Within r2SCAN+rVV10, PbSnSe2 [#38] is found to have a conventional cell volume (Z = 2) of 218.8 Å³.

Pd2AgSn [Fm-3m] was studied in LAK, where its conventional cell volume equals 289.2 Å³ and its number of atoms in the cell equals 16.